Task: estimate the r2SCAN+U result for the Ca2ScMoO6 (010) surface (P21/c, No. 14) (terminated by O over O and Ca).
Answer: direction-averaged surface stress (tensile positive) -0.5 N/m

Q: What does r2SCAN+rVV10 give for the Pr2Co2I (10-11) surface (P63/mmc, No. 194) (terminated by Pr over Co, Co, Pr and I)?
A: The direction-averaged surface stress (tensile positive) is 0.5 N/m.

Task: estimate the r2SCAN meta-GGA result for the BaRh2In5 (010) surface (Immm, No. 71) (terminated by 2 In over BaRh2In).
Answer: direction-averaged surface stress (tensile positive) 0.5 N/m

Task: estimate the r2SCAN meta-GGA result for the LaOS (100) surface (Cmce, No. 64) (terminated by a half layer of S over La).
Answer: direction-averaged surface stress (tensile positive) 0.7 N/m

Q: What does r2SCAN meta-GGA give for the MgCu2-type CaAl2 (100) surface (terminated by a half layer of Al over Ca)?
A: The direction-averaged surface stress (tensile positive) is 1.1 N/m.

Q: What does r2SCAN meta-GGA give for the CaAuGa (001) surface (Pnma, No. 62) (terminated by Ca over Au)?
A: The direction-averaged surface stress (tensile positive) is 0.9 N/m.

Task: estimate the r2SCAN meta-GGA result for the AgRhF6 (10-1) surface (P-1, No. 2) (terminated by F over 2 F).
Answer: direction-averaged surface stress (tensile positive) 0.5 N/m

Task: estimate the r2SCAN meta-GGA result for the Ca2PtRhO6 (010) surface (C2/m, No. 12) (terminated by Ca2PtRhO6 over Ca2PtRhO6).
Answer: direction-averaged surface stress (tensile positive) -0.4 N/m

Q: What does r2SCAN meta-GGA give for the CrGa (11-20) surface (R-3m, No. 166) (terminated by 2 Ga over 2 Cr)?
A: The direction-averaged surface stress (tensile positive) is 1.8 N/m.

Q: What does r2SCAN+rVV10 give for the Bi2SnTe4 (10-17) surface (R-3m, No. 166) (terminated by a half layer of Bi2SnTe2 over Te)?
A: The direction-averaged surface stress (tensile positive) is 0.1 N/m.

Task: estimate the r2SCAN+rVV10 result for the Mg2ZnTe3 (010) surface (Cc, No. 9) (terminated by MgZnTe2 over MgTe).
Answer: direction-averaged surface stress (tensile positive) 0.2 N/m

Q: What does r2SCAN meta-GGA give for the (112) surface of YCuP2 (P4/nmm) (ending in P over Y)?
A: The direction-averaged surface stress (tensile positive) is 1.5 N/m.